{"formula": "Fr3IF2", "sg": "Immm, orthorhombic", "xc": "r²SCAN+rVV10 shifted to the HSE06 gap", "n (E ∥ a, λ = 589 nm)": 1.71, "refractive index along the b axis at 589 nm": 1.71, "refractive index along the c axis at 589 nm": 1.69}
{"formula": "ludwigite-type Ni2FeO5B", "xc": "r²SCAN+U", "shear modulus μ [GPa]": 83, "tensile modulus [GPa]": 218}
{"formula": "CrFe5Cu2", "sg": "I4/mmm", "xc": "DFT-PBEsol", "remark": "doubtful", "DOS near EF (about ±0.2 eV) [states/eV per atom]": 0.944, "spin polarization near EF [%]": -38.52, "maximum local spin moment [μB]": 1.865, "MAE (positive for easy axis) [meV atom⁻¹]": 0.095, "Ku [MJ/m³]": 1.409, "orbital moment m_orb of the most strongly magnetic element [μB]": 0.038}
{"formula": "VFe14Al", "sg": "Cmmm", "xc": "DFT (r2SCAN)", "worst-axis resistivity scaling figure of merit ρ0 × λ [×10⁻¹⁶ Ω m²]": 15.4, "charge-current spin polarization Pj [%]": 56}